Compound & Symmetry & Theory & Result \\
\hline
rhombohedral Pt$_{2}$Te$_{4}$Cl & R$\bar{3}$m & r2SCAN+rVV10 & volume of the conventional unit cell (hexagonal axes) 522.7 Å³; number of formula units Z 3; volume per atom 24.89 Å³ \\
cubic ScAu$_{3}$ & Pm$\bar{3}$m & DFT (r2SCAN) & volume of the conventional unit cell (4 atoms) 73.32 Å³; volume per atom 18.33 Å³ \\
Er2Mo3Si4 & P21/c & DFT (r2SCAN) & volume of the conventional unit cell (18 atoms) 296.5 Å³ \\
tetragonal Pd$_{2}$AuIn & P4/mmm & SCAN+rVV10 & volume of the conventional unit cell 64.90 Å³; number of formula units Z 1 \\